Si5C3 in P-43m
functional: GGA-PBEsol
unit-cell volume: 100.3 Å³
number of formula units Z: 1